SrMn2(P2O7)2 (P-1) by r²SCAN+U -> cell volume V (Z = 1) 257.5 Å³
La2NiMnO6 (C2) by r²SCAN+U -> conventional cell volume 466.0 Å³, number of formula units Z 4
Ca3AgAl3Sn2 (P-62m) by PET-OMAD-S (machine-learned potential) -> volume of the conventional unit cell (9 atoms) 204.8 Å³
Zr3RuW2Si3 (Amm2) by DFT (PBE) -> cell volume V (18 atoms) 297.9 Å³
Cs2TaCl4I2 (I4/mmm) by MACE-MPA-0 (machine-learned potential) -> cell volume 681.7 Å³, number of atoms in the cell 18
WPtAg (P4/nmm) by optB88-vdW -> conventional cell volume (Z = 2) 98.92 Å³, volume per atom 16.49 Å³
Na2SeO4 (Cmcm) by PET-OMat-S (machine-learned potential) -> unit-cell volume (28 atoms) 408.1 Å³
BaAl2Te4 (Cccm) by PET-MAD-S 1.6+D3(BJ) (machine-learned potential) -> unit-cell volume 979.5 Å³, number of formula units Z 4
Mg2SSe (P3m1) by PET-MAD-S 1.6 (machine-learned potential) -> unit-cell volume 195.9 Å³, number of atoms in the cell 8, volume per atom 24.49 Å³
Rh2CuSi (Fm-3m) by r2SCAN meta-GGA -> unit cell volume (Z = 4) 199.1 Å³, volume per atom 12.44 Å³
Ga3AsSb2 (I-4m2) by BEEF-vdW -> conventional cell volume (Z = 2) 341.2 Å³
Ba3Sr5Ca2Zn2 (Imm2) by HSE06 hybrid DFT -> unit-cell volume 1150 Å³, number of formula units Z 2
Pb2SnTiO6 (P4mm) by SevenNet-l3i5 (machine-learned potential) -> cell volume V 138.0 Å³, number of atoms in the cell 10
C3H3N3Cl4 (C2) by r²SCAN+D4 -> unit-cell volume 422.2 Å³, number of formula units Z 2
Ba2BiTaO6 (I4/m) by DFT-LDA -> cell volume V 301.7 Å³, number of atoms in the cell 20
LaAg2 (P6/mmm) by AM05 -> unit cell volume 70.32 Å³, number of formula units Z 1, volume per atom 23.44 Å³
Cu3GaO3 (P-1) by r2SCAN meta-GGA -> cell volume V (Z = 10) 796.6 Å³, volume per atom 11.38 Å³
ZnSn2O5 (Cmcm) by rigid-ion Morse (force field) -> cell volume V (32 atoms) 412.1 Å³
RhAl (P3m1) by DFT (PBEsol) -> unit cell volume 56.96 Å³, number of formula units Z 2, volume per atom 14.24 Å³
Li8ZrO6 (R-3) by PET-OMat-S (machine-learned potential) -> cell volume (hexagonal axes) 408.6 Å³, number of atoms in the cell 45
Sb2SSeTe (R3m) by PBE+D3 -> unit cell volume (hexagonal axes) 422.0 Å³, number of atoms in the cell 15
HfVS2Se2 (C2/m) by rVV10 -> unit cell volume 261.8 Å³, number of atoms in the cell 12, volume per atom 21.82 Å³
Sc4GeSe3 (Cmmm) by PET-OMat-S (machine-learned potential) -> unit-cell volume (Z = 2) 332.7 Å³
GaAl3As4 (P3m1) by GFN1-xTB (tight binding) -> unit cell volume 177.9 Å³, number of atoms in the cell 8, volume per atom 22.24 Å³
ZrMoS4 (Cm) by optB86b-vdW -> conventional cell volume (12 atoms) 233.7 Å³
WNb2VO8 (Pm) by DFT (PBEsol) -> volume of the unit cell (12 atoms) 132.5 Å³
L12 PaIr3 by r2SCAN meta-GGA -> volume of the unit cell 67.08 Å³, number of formula units Z 1, volume per atom 16.77 Å³
CaLaSi2 (Amm2) by PET-OMat-S (machine-learned potential) -> unit cell volume 198.0 Å³, number of formula units Z 2, volume per atom 24.75 Å³
NaCa2AsO (P4/mmm) by r2SCAN meta-GGA -> unit cell volume (Z = 1) 97.20 Å³
B2 ZrRu by optB88-vdW -> cell volume V (2 atoms) 34.84 Å³
YBiSSe2 (R3m) by PET-OMat-S+D3(BJ) (machine-learned potential) -> conventional cell volume (hexagonal axes) 403.1 Å³, number of formula units Z 3
DyCoPt (P63/mmc) by DFT (PBE) -> cell volume V (6 atoms) 113.5 Å³